Calculated properties

cubic In4Sn4SbAs3 [P-43m] by PET-OMAD-S (machine-learned potential) (remark: without LO-TO splitting) → highest Γ-point phonon frequency 129 cm-1
tetragonal Ba2LaNbO6 [I4/m], uniaxial strain ε = -1.6% along [100] by PBEsol (remark: without LO-TO splitting) → highest Γ-point phonon frequency 761 cm-1
YSc2InN4 [I-4m2] by PBEsol (remark: without LO-TO splitting) → highest Γ-point phonon frequency 510 cm-1
orthorhombic Mg7ZnO8 [Cmmm] by PBEsol (remark: without LO-TO splitting) → highest Γ-point phonon frequency 572 cm-1
Cd2HgS2Te [Imm2], +3% biaxial strain in the (010) plane, other dimensions held by Stillinger-Weber (force field) (remark: without LO-TO splitting) → highest Γ-point phonon frequency 344 cm-1
tetragonal Ni3Pd [I4/mmm], lattice fixed to that of Pt3Pd by MACE-MPA-0 (machine-learned potential) (remark: without LO-TO splitting) → highest Γ-point phonon frequency 116 cm-1
tetragonal Mg2ZnO3 [P4/nmm], uniaxial strain ε = +3% along [100] by PBEsol (remark: without LO-TO splitting) → highest Γ-point phonon frequency 645 cm-1
ZrVN [P3m1] by PBEsol (remark: without LO-TO splitting) → highest Γ-point phonon frequency 540 cm-1